At the r²SCAN+U level, Li3Al2CrO6 (space group No. 12) shows a me*[010] of 11 m_e, an electron effective mass at 6° from [10−1] of 19 m_e and an electron effective mass at 4° from [101] of 25 m_e. According to r²SCAN+rVV10, C14H16N2O8Zn (space group No. 2) has an electron effective mass at 31° from the normal to the bc plane of 1.3 m_e and a me* along [101] of 1.6 m_e. According to DFT-r2SCAN, Fr2NaCoH6 (space group No. 164) has a mn* parallel to the (001) plane of 0.68 m_e and a me*[001] of 0.62 m_e. At the r²SCAN+rVV10 level, Cs2Gd2SeS3 (space group P3m1) shows a mn* parallel to the (001) plane of 0.55 m_e and a me*[001] of 0.61 m_e. According to DFT-r2SCAN, Na3Al(PO4)2 (space group No. 12) has an electron effective mass at 8° from [10−1] of 0.47 m_e and an effective mass of electrons in the plane perpendicular to that direction of 0.51 m_e. At the DFT-r2SCAN level, CsEuCr2O8 (space group No. 164) shows a mn* parallel to the (001) plane of 11 m_e. At the r²SCAN+U level, Mn2Ta2O7 (space group No. 12) shows an electron effective mass at 5° from the normal to the bc plane of 1.6 m_e, an effective mass mn* for electrons 5° away from the c axis of 3.5 m_e and a me*[010] of 8.1 m_e. At the r²SCAN+U level, MnBO3 (space group P-1) shows an electron effective mass at 18° from [1−1−1] of 1.6 m_e, an electron effective mass at 15° from [01−1] of 2.4 m_e and an electron effective mass at 21° from [110] of 6.1 m_e. At the r²SCAN+U level, Bi2FeTiO6 (space group C2/c) shows a me*[010] of 0.61 m_e, an electron effective mass at 4° from [10−1] of 0.68 m_e and an electron effective mass at 4° from [101] of 1.1 m_e. At the DFT-r2SCAN level, Li4CuNBr2 (space group Immm) shows an a-axis electron effective mass of 0.26 m_e, a me*[010] of 0.58 m_e and a me*[001] of 0.66 m_e. According to DFT-r2SCAN, Na2YScS4 (space group No. 10) has a me*[010] of 0.62 m_e, an a-axis electron effective mass of 0.71 m_e and a me* (⊥ ab) of 1.2 m_e. At the r²SCAN+rVV10 level, C10H10F2O4S2 (space group No. 2) shows an effective mass of electrons at an angle of 20° to the crystallographic a axis of 2.7 m_e and an effective mass of electrons (20° from the normal to the a–c plane) of 3.9 m_e. According to r²SCAN+rVV10, UBr2F2 (space group No. 12) has an electron effective mass at 7° from [10−1] of 10 m_e, a me*[010] of 17 m_e and an electron effective mass at 15° from [101] of 24 m_e. At the DFT-r2SCAN level, monoclinic terbium(III) oxide shows an electron effective mass at 16° from [10−1] of 0.78 m_e, a me*[010] of 1.5 m_e and an electron effective mass at 11° from [101] of 1.5 m_e. According to DFT-r2SCAN, BiO2 (bismuth dioxide) (space group No. 15) has an electron effective mass at 35° from the normal to the bc plane of 0.53 m_e, a me*[010] of 0.84 m_e and an effective mass mn* for electrons 35° away from the c axis of 1.5 m_e. At the r²SCAN+rVV10 level, Cs3Rb2TlBr6 (space group No. 12) shows a me*[010] of 0.38 m_e and a me*[001] of 0.61 m_e. At the r²SCAN+rVV10 level, GaSeF (space group No. 58) shows a me*[001] of 0.20 m_e, a me*[010] of 0.36 m_e and an a-axis electron effective mass of 0.37 m_e. At the DFT-r2SCAN level, Rb2ThF6 (space group No. 189) shows a mn* parallel to the (001) plane of 3.7 m_e and a me*[001] of 1.6 m_e. At the r²SCAN+rVV10 level, Tl2TeOF4 (space group No. 63) shows a me*[001] of 0.33 m_e, an a-axis electron effective mass of 0.60 m_e and a me*[010] of 1.8 m_e. At the r²SCAN+rVV10 level, RbLaSeS (space group No. 160) shows a mn* parallel to the (001) plane of 0.66 m_e and a me*[001] of 0.69 m_e. According to r²SCAN+U+rVV10, LiMnBr3 (space group P21/m) has a me*[010] of 0.96 m_e, an effective mass mn* for electrons 3° away from the c axis of 9.5 m_e and an electron effective mass at 3° from the normal to the bc plane of 15 m_e. According to r²SCAN+U+rVV10, RbNa2VCl6 (space group No. 146) has a mn* parallel to the (001) plane of 11 m_e and a me*[001] of 10 m_e. According to r²SCAN+rVV10, C6H13O3PSe (space group No. 9) has a conduction-band effective mass at 5° from the normal to the (001) plane of 2.2 m_e, a me*[010] of 2.9 m_e and an effective mass of electrons at an angle of 5° to the crystallographic a axis of 4.8 m_e. At the r²SCAN+rVV10 level, C18H16N2S2 (space group P21/c) shows a me*[010] of 2.2 m_e, an effective mass of electrons at an angle of 3° to the crystallographic a axis of 5.5 m_e and a conduction-band effective mass at 3° from the normal to the (001) plane of 13 m_e. According to r²SCAN+rVV10, Sb(TeO3)Cl (space group No. 62) has a me*[010] of 0.66 m_e, a me*[001] of 1.7 m_e and an a-axis electron effective mass of 1.9 m_e. According to r²SCAN+rVV10, Na3Tl3CaBr8 (space group R-3m) has a mn* parallel to the (001) plane of 0.63 m_e and a me*[001] of 0.49 m_e. At the r²SCAN+rVV10 level, Cs2P3 (space group Fmmm) shows a me*[001] of 0.36 m_e, a me*[010] of 0.74 m_e and an a-axis electron effective mass of 1.9 m_e. According to DFT-r2SCAN, MgRuO4 (space group No. 13) has an effective mass of electrons at an angle of 38° to the crystallographic a axis of 2.3 m_e, a conduction-band effective mass at 38° from the normal to the (001) plane of 4.4 m_e and a me*[010] of 4.6 m_e. At the r²SCAN+rVV10 level, Li(NH3)BH4 (space group Pnma) shows an a-axis electron effective mass of 0.59 m_e, a me*[010] of 0.85 m_e and a me*[001] of 0.95 m_e. According to r²SCAN+rVV10, KNpSn2Cl8 (space group P-1) has an electron effective mass at 12° from [1−10] of 49 m_e. According to DFT-r2SCAN, Tl2TiW3O12 (space group No. 5) has a me*[010] of 2.4 m_e, a conduction-band effective mass at 20° from the normal to the (001) plane of 3.0 m_e and an effective mass of electrons at an angle of 20° to the crystallographic a axis of 15 m_e. According to r²SCAN+rVV10, Sn2GeBr6 (space group No. 164) has a mn* parallel to the (001) plane of 0.34 m_e.